First-principles data

niobium oxydibromide (NbOBr$_2$) (space group C2) by r2SCAN+rVV10 and r2SCAN => position of the strongest infrared absorption band 508 cm-1, integrated molar absorption coefficient of the strongest IR band 4149 km/mol, total IR intensity 4733 km/mol, highest polar LO phonon frequency 837 cm-1
amorphous Ta71Ge5Te24 oxide by r2SCAN+rVV10 (remark: a learned potential made the glass; this method failed its lab check; its conductivities tend to be low) => AF thermal conductivity at 600 K 0.719 W/mK
chromium(VI) oxide (CrO$_3$) (space group Ama2), Li at an interstitial site, chemical potential limit: equilibrium with host decomposition phases by r2SCAN+rVV10 with HSE06 band edges (remark: further charges may be stable) => charge-state +1 formation energy (E$_F$ at the VB maximum) -1.31 eV, charge-state 0 formation energy (E$_F$ at the VB maximum) 1.05 eV
Pb4SnSe2Te3 (space group R3m), -3% biaxial strain in the (0001) plane by HSEsol+SOC => theoretical E$_g$ 0.0 eV
strontium platinum silicide Sr$_2$Pt$_5$Si$_3$ (space group Ibam) by r²SCAN => mean atoms-in-molecules (AIM) charge on Sr 1.44 e, mean atoms-in-molecules (AIM) charge on Pt -1.28 e, mean atoms-in-molecules (AIM) charge on Si 1.17 e
monolayer MoSe2 on 1T-TaSe2 by r2SCAN+rVV10 => unrelaxed W$_{sep}$ 0.293 J m⁻², interfacial separation d$_{int}$ 3.45 Å, contact work function 4.83 eV
LiCa$_4$B$_3$N$_6$ (space group Im-3m), conduction electrons by r2SCAN with spin–orbit coupling => maximum S²σ/τ at 300 K 2.6 ×10¹⁰ W/(m K² s), maximum S²σ/τ at 600 K 7.2 ×10¹⁰ W/(m K² s), maximum S²σ/τ at 900 K 13 ×10¹⁰ W/(m K² s)
BaCaPBr (space group R-3m) by GGA-PBEsol => lowest optical-branch frequency at the BZ center (negative for an imaginary mode) 46.56 cm-1, average high-frequency dielectric constant 5.247, average lattice thermal conductivity at 300 K 0.862 W/mK, κ$_{ph}$(300 K) perpendicular to the c axis 0.954 W/mK, lattice thermal conductivity κ$_L$ along c at 300 K 0.679 W/mK, average κ$_L$ at 300 K (isotopically pure) 0.865 W/mK
cesium lead vanadium bromide CsPb$_2$VBr$_8$ (space group P-1) by r2SCAN+U+rVV10 => hole effective mass m$_h$* at 6° from [010] 2.2 m_e, m$_h$* (7° from c*) 6.9 m_e, hole effective mass at 2° from the normal to the bc plane 20 m_e
potassium mercury uranium chloride K$_2$HgUCl$_6$ (space group R3) by HSE => theoretical E$_g$^dir 2.98 eV
InAl$_2$As$_2$Bi (space group P3m1), fixed InAl$_2$As$_2$Sb cell by GGA-PBEsol (remark: without LO-TO splitting) => maximum zone-center phonon frequency (no LO-TO splitting) 363 cm-1
TaRh$_2$Ni intermetallic (space group P4/mmm) by r²SCAN => a-axis lattice constant 3.852 Å, lattice parameter c 3.691 Å, ρ 13.51 g/cc, average nearest-neighbor distance ⟨d$_{NN}$⟩ 2.667 Å
rubidium potassium oxide Rb$_3$KO$_2$ (space group C2/m) by r2SCAN+rVV10 shifted to the HSE06 gap => long-wavelength limit of the optical refractive index n$_∞$ 1.77, ion-clamped dielectric constant 3.13, refractive index at a wavelength of 589 nm 1.84, optical anisotropy Δn in the long-wavelength limit 0.008, Δn at 589 nm 0.010, Abbe value 14
beryllium telluride (BeTe) (space group F-43m) by HSE => smallest HSE06 direct gap between the first and second conduction bands near the band edge (up to 5 eV) 0.68 eV
Al$_4$SiC$_4$ (space group P6$_3$mc) by r²SCAN => gravimetric heat capacity (T = 300 K) 0.786 kJ/(kg K)
gallium aluminum phosphide Ga$_3$AlP$_4$ (space group P-43m) by HSE => κ$_L$ along the highest-κ$_L$ direction (BTE, HSE06, 300 K) 62.15 W/mK
MnGaAl$_3$ intermetallic (space group Imma), +0.75% (001) biaxial strain by optPBE-vdW => mean density of states in a window of roughly ±0.2 eV centred on E$_F$ 0.421 states/eV per atom, spin polarization ratio near the Fermi energy -1.21 %, max. atomic spin moment m$_s$ 0.635 Bohr magnetons
Sc$_4$PdAgGa$_2$ intermetallic (space group R-3m) by r²SCAN => average volume of scandium atoms by Bader partitioning 11.8 Å^3, average volume of palladium atoms by Bader partitioning 26.9 Å^3, average volume of silver atoms by Bader partitioning 25.6 Å^3, average volume of gallium atoms by Bader partitioning 25.8 Å^3
MoPd$_2$Cu intermetallic (space group P4/mmm) by r²SCAN => mean atoms-in-molecules (AIM) charge on Mo 0.72 e, mean atoms-in-molecules (AIM) charge on Pd -0.44 e, mean atoms-in-molecules (AIM) charge on Cu 0.17 e
MoPt$_2$Ge$_2$Si (space group Pmc2$_1$) by r²SCAN => reflectance at 450 nm 47 %, reflectance at 550 nm 47 %, reflectance at 633 nm 48 %, reflectance at 650 nm 48 %
Pd$_3$Pt$_3$Cu$_4$ intermetallic (space group P2/m), (1,1) superlattice by HSE => mean density of states in a window of roughly ±0.4 eV centred on E$_F$ 0.562 states/eV per atom
Mn$_9$Co$_7$ intermetallic (space group Pm-3m) by r²SCAN => stiffness coefficient c$_{11}$ 277 GPa, stiffness coefficient c$_{12}$ 119 GPa, stiffness coefficient c$_{44}$ 129 GPa
ScNiCu2 (space group I4/mmm) by r²SCAN => density of states at the Fermi energy 0.43 per eV per atom
barium calcium tin oxide Ba$_4$CaSn$_3$O$_{12}$ (space group Im-3m) by r²SCAN => mean atoms-in-molecules (AIM) charge on Ba 1.60 e, mean atoms-in-molecules (AIM) charge on Ca 1.56 e, mean atoms-in-molecules (AIM) charge on Sn 2.55 e, mean atoms-in-molecules (AIM) charge on O -1.30 e